{"formula": "In2GaAlSb4", "sg": "Amm2", "case": "-0.5% biaxial strain in the (001) plane", "xc": "r2SCAN meta-GGA", "a-axis lattice constant [Å]": 4.474, "b [Å]": 8.938, "unit-cell edge length c [Å]": 12.77, "D_calc [g cm⁻³]": 5.290, "mean nearest-neighbour distance [Å]": 2.714, "minimum first-shell coordination distance d_min of Sb [Å]": 2.678}
{"formula": "TaRh", "sg": "P4/mmm, tetragonal", "xc": "r2SCAN meta-GGA", "DOS within ~0.2 eV of E_F [states/eV per atom]": 0.716, "average Fermi velocity [10⁵ m/s]": 6.551, "VRH shear modulus G [GPa]": 86.39, "VRH-averaged elastic modulus E [GPa]": 233.1, "elastic stiffness c11 [GPa]": 410.1, "elastic stiffness c12 [GPa]": 162.4}
{"formula": "LiMgP", "sg": "Pnma, orthorhombic", "xc": "r²SCAN shifted to the HSE06 gap", "theoretical E_onset − E_g [eV]": 1.27, "direct absorption onset at α = 10 μm⁻¹ [eV]": 3.86, "589 nm absorption coefficient due to k-conserving transitions [per μm]": 0.00, "photovoltaic efficiency limit of a 0.5 μm film from direct optical transitions [%]": 1.9}
{"formula": "Al2SbAs", "sg": "I-42d", "xc": "r²SCAN+rVV10", "maximum phonon wavenumber [1/cm]": 375, "highest zone-center longitudinal optical phonon frequency [1/cm]": 371, "mean vibrational frequency [1/cm]": 219, "Debye temperature from the mean lattice vibrational frequency [K]": 420, "width of the widest forbidden frequency range between phonon bands [1/cm]": 104, "E_ZPE [meV atom⁻¹]": 40.7}
{"formula": "MoO(P2O7)", "sg": "Pnma, orthorhombic", "xc": "r²SCAN shifted to the HSE06 gap", "zero-frequency electronic refractive index": 1.99, "clamped-ion dielectric permittivity ε(∞)": 3.96, "real part of the complex refractive index at 589 nm": 2.17, "zero-frequency electronic birefringence Δn(0)": 0.160, "double refraction for 589 nm light": 0.425, "direct absorption onset at α = 1 μm⁻¹ [eV]": 2.26}
{"formula": "Cr(NH3)2HP2O7·3H2O", "sg": "P-1, triclinic", "xc": "r²SCAN+U+rVV10", "per-atom electron population of the occupied N(2p) states": 4.3, "VBM-referenced center of mass of the occupied N 2p partial DOS [eV]": -4.94, "per-atom electron population of the occupied H(1s) states": 0.4, "VBM-referenced center of mass of the occupied H 1s partial DOS [eV]": -6.71, "per-atom electron population of the occupied Cr(3d) states": 4.1, "VBM-referenced center of mass of the occupied Cr 3d partial DOS [eV]": -1.58}
{"formula": "V9Te8", "sg": "P1", "xc": "HSE06 hybrid DFT", "theoretical smallest valence-to-conduction band separation at the same k-point [eV]": 0.86, "theoretical E_g (with SOC) [eV]": 0.81}
{"formula": "KCo(SeO4)2", "sg": "C2/m, monoclinic", "xc": "HSE06 hybrid DFT", "theoretical smallest valence-to-conduction band separation at the same k-point [eV]": 2.97}
{"formula": "La3CuGa", "sg": "P21/m, monoclinic", "xc": "r2SCAN meta-GGA", "abs(C_Q) for Ga [MHz]": 5.95, "highest nuclear quadrupole resonance frequency of gallium [MHz]": 3.16}
{"formula": "Ag4Au3Sn2", "sg": "C2/m", "xc": "r2SCAN meta-GGA", "imaginary part of the interband dielectric function at 3 eV": 7.3, "imaginary part of the interband dielectric function at 5 eV": 4.2}
{"formula": "ZnIn2TeSe3", "sg": "P1", "case": "at 300 K", "xc": "r²SCAN+rVV10", "κ_L along a [W m-1 K-1]": 4.4, "lattice thermal conductivity along the b axis [W m-1 K-1]": 4.7, "lattice part of the thermal conductivity along c [W m-1 K-1]": 5.2}
{"formula": "Ta3TeI7", "sg": "P63mc, hexagonal", "xc": "r²SCAN+rVV10", "average Ta Bader charge [e]": 1.27, "average Te Bader charge [e]": -0.53, "average I Bader charge [e]": -0.47}
{"formula": "C13H9FN2O4", "sg": "P21", "xc": "r²SCAN+rVV10 shifted to the HSE06 gap", "n (E ∥ b, λ = 589 nm)": 1.72, "n (λ = 589 nm, E at 39° to a)": 1.73, "refractive index n for 589 nm light polarised at 28° to the c axis": 1.86}
{"formula": "Ni3Sn-type Mn3Sn", "case": "indium replacing tin, site fraction 1/6", "xc": "HSE06 hybrid DFT", "remark": "doubtful: the result may owe much to the strain of another method's geometry", "DOS within ~0.4 eV of E_F [states/eV per atom]": 0.500, "spin polarization ratio near the Fermi energy [%]": -52.57, "total spin moment per cell [μB]": 72.14, "largest atomic spin magnetic moment [μB]": 4.089}
{"formula": "NiSi2(111) (Fm-3m)/BaSi2O5(100) (Pnma) junction", "xc": "r²SCAN+rVV10", "remark": "this method failed a lab check: work of separation", "work per unit area to separate the interface into two free surfaces [J/m²]": 0.25}
{"formula": "VAsP", "sg": "C2/m, monoclinic", "xc": "HSE06 hybrid DFT", "theoretical E_g [eV]": 0.0}